Simulation summary

When O13 P3 Ti3 in P21/m is calculated with r2SCAN+U, the E(VB) − E(VB−1) in the spin channel of the valence-band maximum is 2.14 eV.
When Y2Au6Al3 in R-3c is calculated with r²SCAN, the Fermi-level density of states g(E_F) in the presence of SOC is 0.39 per eV per atom.
When Ni12 Si1 Ti3 in P4/mmm is calculated with r²SCAN, the free-carrier plasma energy without interband screening is 1.93 eV, the smallest eigenvalue of the unscreened plasma frequency tensor is 1.19 eV, the lowest-energy plasmon is 14.01 eV, the Q_LSP (−ε′/ε″) at 633 nm is 0.16, the total solar absorptance of an opaque surface is 36 % and the luminous transmittance of a 10 nm thick film is 12 %.
When Ga2 Pt5 in Pnma is calculated with r²SCAN, the Fermi-level density of states g(E_F) in the presence of SOC is 0.43 per eV per atom.
When Al1 As3 B4 P2 in Fmm2 is calculated with rev-vdW-DF2, the calculated electronic band gap is 0.00 eV.
When a neutral O vacancy in Ag2 O4 Si1 Zn1 in Pc (2a site (0.62, 0.4, 0.71), O-rich conditions) is calculated with r²SCAN, the formation energy before relaxation is 4.75 eV and the change in total magnetization is 0.0 μ_B.
We ran r²SCAN on Al4 Co2 Ni1 Ru1 in C2 and found that its N(E) within ~0.4 eV of E_F is 0.282 states/eV per atom.
We ran r²SCAN on ordered Ga0.6Al0.4N in I-4m2 (under 4 GPa pressure) and found that its lowest ω_opt(Γ) (< 0 if imaginary) is 143.2 cm⁻¹, its lattice thermal conductivity (κ_xx + κ_yy + κ_zz)/3 at room temperature is 116.9 W/mK, its κ_lat ⊥ c at room temperature is 139.6 W/mK and its isotropic average of the lattice thermal conductivity tensor at room temperature in the absence of isotopic disorder is 129.0 W/mK. Measurements on Ga0.6Al0.4N (alloy, P63mc) find a thermal conductivity of 25 W/(m K) (300 K, 0.7 um thick HVPE film on sapphire, 3-omega).
We ran r²SCAN on Li2BaI4 in I422 and found that its ΔE_f is -1.65 eV atom⁻¹.
When Au1 In3 P2 Te2 in P-4m2 is calculated with TASK, the calculated minimum direct band gap is 0.224 eV.
When Co1 H6 Li2 Na1 in P-3m1 is calculated with r²SCAN, the calculated electronic band gap is 2.44 eV.
When As3 B2 In2 P1 in P-4m2 is calculated with PET-OMAD-S (machine-learned potential), the volume per atom is 19.5 A^3/atom.
When B3 Ge2 Ni8 in Pmmn is calculated with r²SCAN, the DOS at E_F is 0.24 per eV per atom.
When As2 In3 Li1 S2 in P-4m2 is calculated with BEEF-vdW (remark: doubtful: the result may have an error that comes from the set-up or the analysis; without LO-TO splitting), the highest phonon wavenumber at q = 0 (without LO–TO splitting) is 382 cm⁻¹.
When Ag2 B1 Ga1 Se4 in I-4 is calculated with r²SCAN, the elastic tensor component C11 is 93.6 GPa, the elastic tensor component C12 is 56.4 GPa, the elastic tensor component C13 is 57.2 GPa, the elastic tensor component C33 is 76.3 GPa, the elastic tensor component C44 is 9.6 GPa and the elastic tensor component C66 is 29.4 GPa.
We ran HSE on KYPaS4 in Imma and found that its calculated smallest direct band-gap energy E_g,dir is 1.87 eV.
We ran r²SCAN on BaRhAl11 in C2/m and found that its calculated electronic band gap is 0.00 eV.
We ran HSE on the (01-1) surface of Gd5Y11O24 in P1 (ending in O over GdO, O and Y2O, from the bulk band edges) and found that its surface ionization potential is 5.81 eV.
When O9 Rb2 V4 in P42/m is calculated with r2SCAN+U, the average volume of rubidium atoms by Bader partitioning is 27.5 Å³, the average volume of vanadium atoms by Bader partitioning is 8.0 Å³ and the average volume of oxygen atoms by Bader partitioning is 16.8 Å³.
When BaPdSb2 in Cmcm is calculated with r²SCAN, the temperature coefficient of resistance (TCR) at room temperature is 0.34 % per K, the electrical resistivity at 77 K is 7.7 μΩ·cm, the 8 nm wire resistivity at room temperature along the best of three axes is 38 μΩ·cm, the current-weighted average electron MFP ⟨ℓ⟩ at room temperature is 8.4 nm, the τ_Drude (300 K) is 11 fs and the electronic contribution to the thermal conductivity at room temperature (Wiedemann–Franz law) is 20 W/mK.
We ran r²SCAN on Sc5Mg2Ni2Cu in P4/mbm and found that its interband contribution to ε_2 at 0.5 eV is 88, its interband contribution to ε_2 at 0.75 eV is 56, its interband contribution to ε_2 at 1 eV is 33, its interband contribution to ε_2 at 1.25 eV is 23, its interband contribution to ε_2 at 1.5 eV is 18 and its interband contribution to ε_2 at 2 eV is 13.
When the (100) surface of Co2FeAl in Fm-3m (ending in 2 Co over FeAl) is calculated with r²SCAN, the work function φ is 4.13 eV.
When AgSbS2 (silver antimony sulfide) in Pnma (+0.5% (010) biaxial strain) is calculated with r²SCAN, the directionally averaged hole effective mass (harmonic mean) is 1.507 m_e, the total energy per atom referenced to zero strain is 0.215 meV/atom and the ⟨σ_∥⟩ (tension positive) is 0.396 GPa.
We ran r²SCAN on Li2 N5 Ta3 in C2/m and found that its Ta 5d PDOS per atom integrated over occupied states is 2.9, its occupied Ta 5d band center relative to the Fermi level is -5.19 eV, its N 2p PDOS per atom integrated over occupied states is 4.3 and its occupied N 2p band center relative to the Fermi level is -4.95 eV.